{"compound": "La₂Rh₃Si (lanthanum rhodium silicide)", "space_group": "R-3m, rhombohedral", "method": "r2SCAN", "optical absorption per unit volume of a small spherical particle in water between 400 and 700 nm [μm²/μm³]": 14, "optical absorption per unit volume of a small spherical particle in water between 700 and 1350 nm [μm²/μm³]": 5.0}
{"compound": "intermetallic Na₂PdIn₈", "space_group": "P4/mmm, tetragonal", "method": "r2SCAN", "optical absorption per unit volume of a small spherical particle in water between 400 and 700 nm [μm²/μm³]": 8.1, "optical absorption per unit volume of a small spherical particle in water between 700 and 1350 nm [μm²/μm³]": 2.1}
{"compound": "Ca2Pt4SnSb3", "space_group": "P-4m2", "method": "r2SCAN", "optical absorption per unit volume of a small spherical particle in water between 400 and 700 nm [μm²/μm³]": 25, "optical absorption per unit volume of a small spherical particle in water between 700 and 1350 nm [μm²/μm³]": 7.1}
{"compound": "Nb₄Ga₂N (niobium gallium nitride)", "space_group": "Pbam, orthorhombic", "method": "r2SCAN", "optical absorption per unit volume of a small spherical particle in water between 400 and 700 nm [μm²/μm³]": 11, "optical absorption per unit volume of a small spherical particle in water between 700 and 1350 nm [μm²/μm³]": 4.4}
{"compound": "intermetallic ScZn₂Ga₃", "space_group": "Cmmm, orthorhombic", "method": "r2SCAN", "optical absorption per unit volume of a small spherical particle in water between 400 and 700 nm [μm²/μm³]": 8.3, "optical absorption per unit volume of a small spherical particle in water between 700 and 1350 nm [μm²/μm³]": 3.5}
{"compound": "intermetallic PtAg₃Au₄", "space_group": "I4/mmm, tetragonal", "method": "r2SCAN", "optical absorption per unit volume of a small spherical particle in water between 400 and 700 nm [μm²/μm³]": 26, "optical absorption per unit volume of a small spherical particle in water between 700 and 1350 nm [μm²/μm³]": 4.2}
{"compound": "Sr3Ag3In8", "space_group": "Immm", "method": "r2SCAN", "optical absorption per unit volume of a small spherical particle in water between 400 and 700 nm [μm²/μm³]": 13, "optical absorption per unit volume of a small spherical particle in water between 700 and 1350 nm [μm²/μm³]": 4.1}
{"compound": "intermetallic Ru₂GaSn", "space_group": "Fm-3m, cubic", "method": "r2SCAN", "optical absorption per unit volume of a small spherical particle in water between 400 and 700 nm [μm²/μm³]": 14, "optical absorption per unit volume of a small spherical particle in water between 700 and 1350 nm [μm²/μm³]": 12}
{"compound": "Mg2Zn6Ga", "space_group": "P-3m1", "method": "r2SCAN", "optical absorption per unit volume of a small spherical particle in water between 400 and 700 nm [μm²/μm³]": 5.6, "optical absorption per unit volume of a small spherical particle in water between 700 and 1350 nm [μm²/μm³]": 2.0}
{"compound": "intermetallic Y₃MgPd₄", "space_group": "P4/mmm, tetragonal", "method": "r2SCAN", "optical absorption per unit volume of a small spherical particle in water between 400 and 700 nm [μm²/μm³]": 35, "optical absorption per unit volume of a small spherical particle in water between 700 and 1350 nm [μm²/μm³]": 4.2}
{"compound": "NbNiTeSe", "space_group": "Pmna", "method": "r²SCAN+rVV10", "optical absorption per unit volume of a small spherical particle in water between 400 and 700 nm [μm²/μm³]": 11, "optical absorption per unit volume of a small spherical particle in water between 700 and 1350 nm [μm²/μm³]": 5.0}
{"compound": "La4Rh2Pd", "space_group": "I-42d", "method": "r2SCAN", "optical absorption per unit volume of a small spherical particle in water between 400 and 700 nm [μm²/μm³]": 14, "optical absorption per unit volume of a small spherical particle in water between 700 and 1350 nm [μm²/μm³]": 5.0}
{"compound": "AgCuScSe₃ (silver copper scandium selenide)", "space_group": "Cmcm, orthorhombic", "method": "r²SCAN+rVV10", "optical absorption per unit volume of a small spherical particle in water between 400 and 700 nm [μm²/μm³]": 9.4, "optical absorption per unit volume of a small spherical particle in water between 700 and 1350 nm [μm²/μm³]": 13}
{"compound": "MgHfRh2", "space_group": "P4/mmm", "method": "r2SCAN", "optical absorption per unit volume of a small spherical particle in water between 400 and 700 nm [μm²/μm³]": 20, "optical absorption per unit volume of a small spherical particle in water between 700 and 1350 nm [μm²/μm³]": 4.7}
{"compound": "W5Mo4Cr", "space_group": "P4/mmm", "method": "r2SCAN", "optical absorption per unit volume of a small spherical particle in water between 400 and 700 nm [μm²/μm³]": 9.7, "optical absorption per unit volume of a small spherical particle in water between 700 and 1350 nm [μm²/μm³]": 4.3}
{"compound": "intermetallic La₂Ga₄Al₃", "space_group": "Cmce, orthorhombic", "method": "r2SCAN", "optical absorption per unit volume of a small spherical particle in water between 400 and 700 nm [μm²/μm³]": 11, "optical absorption per unit volume of a small spherical particle in water between 700 and 1350 nm [μm²/μm³]": 3.2}
{"compound": "intermetallic Sr₂Ag₂Sn₃", "space_group": "C2/m, monoclinic", "method": "r2SCAN", "optical absorption per unit volume of a small spherical particle in water between 400 and 700 nm [μm²/μm³]": 19, "optical absorption per unit volume of a small spherical particle in water between 700 and 1350 nm [μm²/μm³]": 6.1}
{"compound": "intermetallic ZnIn₂", "space_group": "I4/mcm, tetragonal", "method": "r2SCAN", "optical absorption per unit volume of a small spherical particle in water between 400 and 700 nm [μm²/μm³]": 3.3, "optical absorption per unit volume of a small spherical particle in water between 700 and 1350 nm [μm²/μm³]": 0.97}
{"compound": "CuZn₂SnSe₄ (copper zinc tin selenide)", "space_group": "I-42m, tetragonal", "method": "r²SCAN+rVV10", "optical absorption per unit volume of a small spherical particle in water between 400 and 700 nm [μm²/μm³]": 7.5, "optical absorption per unit volume of a small spherical particle in water between 700 and 1350 nm [μm²/μm³]": 4.2}
{"compound": "PdRhTe (palladium rhodium telluride)", "space_group": "Pnma, orthorhombic", "method": "r2SCAN", "optical absorption per unit volume of a small spherical particle in water between 400 and 700 nm [μm²/μm³]": 19, "optical absorption per unit volume of a small spherical particle in water between 700 and 1350 nm [μm²/μm³]": 5.6}
{"compound": "LaPtPO", "space_group": "P4/nmm, tetragonal", "method": "r2SCAN", "optical absorption per unit volume of a small spherical particle in water between 400 and 700 nm [μm²/μm³]": 10, "optical absorption per unit volume of a small spherical particle in water between 700 and 1350 nm [μm²/μm³]": 17}
{"compound": "intermetallic Pd₆CuAl₅", "space_group": "Immm, orthorhombic", "method": "r2SCAN", "optical absorption per unit volume of a small spherical particle in water between 400 and 700 nm [μm²/μm³]": 39, "optical absorption per unit volume of a small spherical particle in water between 700 and 1350 nm [μm²/μm³]": 1.6}
{"compound": "Ti₂AsTe₆", "space_group": "C2/m, monoclinic", "method": "r²SCAN+rVV10", "optical absorption per unit volume of a small spherical particle in water between 400 and 700 nm [μm²/μm³]": 11, "optical absorption per unit volume of a small spherical particle in water between 700 and 1350 nm [μm²/μm³]": 7.0}
{"compound": "Y₈GeP₃S₄", "space_group": "R-3m, rhombohedral", "method": "r2SCAN", "optical absorption per unit volume of a small spherical particle in water between 400 and 700 nm [μm²/μm³]": 13, "optical absorption per unit volume of a small spherical particle in water between 700 and 1350 nm [μm²/μm³]": 20}
{"compound": "TaPt12Al3", "space_group": "P4/mmm", "method": "r2SCAN", "optical absorption per unit volume of a small spherical particle in water between 400 and 700 nm [μm²/μm³]": 8.7, "optical absorption per unit volume of a small spherical particle in water between 700 and 1350 nm [μm²/μm³]": 2.6}
{"compound": "intermetallic Fe₅Ni₃", "space_group": "Fmmm, orthorhombic", "method": "r2SCAN", "optical absorption per unit volume of a small spherical particle in water between 400 and 700 nm [μm²/μm³]": 14, "optical absorption per unit volume of a small spherical particle in water between 700 and 1350 nm [μm²/μm³]": 5.1}
{"compound": "BaOsH₉ (barium osmium hydride)", "space_group": "P6₃/mmc, hexagonal", "method": "r2SCAN", "optical absorption per unit volume of a small spherical particle in water between 400 and 700 nm [μm²/μm³]": 16, "optical absorption per unit volume of a small spherical particle in water between 700 and 1350 nm [μm²/μm³]": 19}
{"compound": "intermetallic HfIr", "space_group": "Cmcm, orthorhombic", "method": "r2SCAN", "optical absorption per unit volume of a small spherical particle in water between 400 and 700 nm [μm²/μm³]": 13, "optical absorption per unit volume of a small spherical particle in water between 700 and 1350 nm [μm²/μm³]": 4.3}
{"compound": "Sn₃AsTeSe", "space_group": "P2₁/m, monoclinic", "method": "r²SCAN+rVV10", "optical absorption per unit volume of a small spherical particle in water between 400 and 700 nm [μm²/μm³]": 8.6, "optical absorption per unit volume of a small spherical particle in water between 700 and 1350 nm [μm²/μm³]": 3.1}
{"compound": "MgTaPd2", "space_group": "P4/mmm", "method": "r2SCAN", "optical absorption per unit volume of a small spherical particle in water between 400 and 700 nm [μm²/μm³]": 22, "optical absorption per unit volume of a small spherical particle in water between 700 and 1350 nm [μm²/μm³]": 4.2}
{"compound": "BaGaAs", "space_group": "C2/m", "method": "r²SCAN+rVV10", "optical absorption per unit volume of a small spherical particle in water between 400 and 700 nm [μm²/μm³]": 10, "optical absorption per unit volume of a small spherical particle in water between 700 and 1350 nm [μm²/μm³]": 4.1}
{"compound": "Pt₂ScO₆ (platinum scandium oxide)", "space_group": "P-31m, trigonal", "method": "r2SCAN", "optical absorption per unit volume of a small spherical particle in water between 400 and 700 nm [μm²/μm³]": 4.0, "optical absorption per unit volume of a small spherical particle in water between 700 and 1350 nm [μm²/μm³]": 4.6}